Simulation summary

Re₂Si (I4/mmm, #139) by DFT-PBE -> unit-cell volume (6 atoms) 81.92 Å³, volume per atom 13.65 Å³
Sc₆In₂N (Fm3̄m, #225) by TM -> unit-cell volume 720.8 Å³, number of formula units Z 4
monoclinic B2S3 (P21/c) by r2SCAN-L -> unit-cell volume 833.2 Å³, number of atoms in the cell 40
Cd₃PFI₂ (Pm, #6) by AM05 -> unit-cell volume 228.4 Å³, number of formula units Z 1
In₃AsSb₂ (P3̄m1, #164) by DFT (r2SCAN) -> unit-cell volume (12 atoms) 317.5 Å³
PbZnTe₂ (P4̄m2, #115) by hybrid DFT (HSE06) -> unit-cell volume 297.3 Å³, number of formula units Z 2
SrCd₄Ge₃ (P4/mmm, #123) by DFT (r2SCAN) -> unit-cell volume (Z = 1) 189.5 Å³
neodymium(III) phosphate (P2₁/c, #14) by r2SCAN0 -> unit-cell volume 290.6 Å³, number of atoms in the cell 24
HgSnF₆ (P1̄, #2) by DFT (r2SCAN) -> unit-cell volume (Z = 2) 214.1 Å³
Fe2P-type Pt₂Ge (P6̄2m, #189) by MACE-MPA-0 (machine-learned potential) -> unit-cell volume 141.5 Å³, number of formula units Z 3
PdSnAs (P2₁/c, #14) by DFT (r2SCAN) -> unit-cell volume (12 atoms) 245.9 Å³
cadmium germanium nitride (Pna2₁, #33) by DFT-PBEsol -> unit-cell volume (16 atoms) 209.4 Å³
Pb3CdSe4 (P4/mmm) by GFN1-xTB (tight binding) -> unit-cell volume (Z = 1) 206.4 Å³
CaPdSn₄ (P2₁/m, #11) by DFT (r2SCAN) -> unit-cell volume 300.1 Å³, number of formula units Z 2
Li₂FeF₄ (C2/m, #12) by r2SCAN+U -> unit-cell volume 149.2 Å³, number of atoms in the cell 14
MgAl₂Se₂S₂ (C2, #5) by hybrid DFT (HSE06) -> unit-cell volume (14 atoms) 329.5 Å³
KTe₂Cl (Cmcm, #63) by optB86b-vdW -> unit-cell volume 509.6 Å³, number of formula units Z 4
Fe₅Co₄Pt (P4/mmm, #123) by DFT-PBEsol -> unit-cell volume 114.8 Å³, number of atoms in the cell 10
MnFeB (C2/m, #12) by DFT (r2SCAN) -> unit-cell volume 113.2 Å³, number of formula units Z 4
ZrSi2 (Cmcm) by DFT-PBEsol -> unit-cell volume (Z = 4) 195.8 Å³
AuAlSnSe₄ (I4̄, #82) by DFT-PBEsol -> unit-cell volume 361.7 Å³, number of formula units Z 2, volume per atom 25.84 Å³
alpha-magnesium dihydride (P4₂/mnm, #136) by SCAN -> unit-cell volume 59.58 Å³, number of atoms in the cell 6, volume per atom 9.930 Å³
HgTi₃N₂ (P6₃/mmc, #194) by DFT (r2SCAN) -> unit-cell volume 151.3 Å³, number of formula units Z 2
ordered Mg₀.₅Cd₀.₅PbO₂ (P4mm, #99) by rev-vdW-DF2 -> unit-cell volume 141.6 Å³, number of atoms in the cell 8